monoclinic Y₈RuAu₂ [#12] | DFT-r2SCAN | energy above hull: 43 meV/atom | cohesive energy: 4.64 eV/atom | states at Fermi level: 0.64 per eV per atom | unenhanced Sommerfeld coefficient: 16.6 mJ/(mol K²) | density: 6.84 g/cm³ | formation energy with spin-orbit coupling: -0.468 eV/atom
tetragonal Sc₂CoNi₃Si₄ [#115] | DFT-r2SCAN | energy above hull: 4 meV/atom | cohesive energy: 5.32 eV/atom | states at Fermi level: 0.43 per eV per atom | unenhanced Sommerfeld coefficient: 10.1 mJ/(mol K²) | density: 5.35 g/cm³
epsilon-niobium mononitride (NbN), 3 GPa | PBEsol+DMFT | electronic heat capacity coefficient γ: 3.498 mJ/(mol K²) [measured: NbN (phase not stated) at ambient pressure: Sommerfeld coefficient = 2.6 mJ/(mol K²) (low-temperature specific heat)]
rhombohedral Ni₂AuSn₄ [#166], under biaxial strain of +3.6% in the (112̄0) plane | PBEsol+DMFT | electronic heat capacity coefficient γ: 7.567 mJ/(mol K²)
La3Pt2AgIn3 [P-62m] | DFT-r2SCAN | energy above hull: 0.0 meV/atom | cohesive energy: 4.62 eV/atom | states at Fermi level: 0.48 per eV per atom | unenhanced Sommerfeld coefficient: 10.17 mJ/(mol K²) | density: 9.46 g/cm³ | formation energy with spin-orbit coupling: -0.920 eV/atom
rhombohedral ordered In₀.₅Al₀.₅BO₃ [#148] | r2SCAN, harmonic, at constant volume | harmonic heat capacity at 298 K by r2SCAN: 74.0 J/(mol K)
hexagonal ZrZnAl [#187] | DFT-r2SCAN | energy above hull: 11 meV/atom | cohesive energy: 4.09 eV/atom | states at Fermi level: 0.35 per eV per atom | unenhanced Sommerfeld coefficient: 2.46 mJ/(mol K²) | density: 5.84 g/cm³
hexagonal Li₅Pd₄Pt [#187] | r2SCAN, harmonic, at constant volume | harmonic heat capacity at 298 K by r2SCAN: 220 J/(mol K)
orthorhombic Sc₂MnFe₂ [#59] | DFT-r2SCAN | energy above hull: 162 meV/atom | cohesive energy: 4.10 eV/atom | states at Fermi level: 0.72 per eV per atom | unenhanced Sommerfeld coefficient: 8.50 mJ/(mol K²) | density: 5.08 g/cm³
orthorhombic Fe₃B₂ [#71] | PBEsol+DMFT | electronic heat capacity coefficient γ: 55.45 mJ/(mol K²)
rhombohedral AlB [#160] | DFT-r2SCAN | energy above hull: 97 meV/atom | cohesive energy: 4.84 eV/atom | states at Fermi level: 0.17 per eV per atom | unenhanced Sommerfeld coefficient: 0.80 mJ/(mol K²) | density: 2.83 g/cm³
rhombohedral CaNi₃ [#166] | PBEsol+DMFT | electronic heat capacity coefficient γ: 19.012 mJ/(mol K²)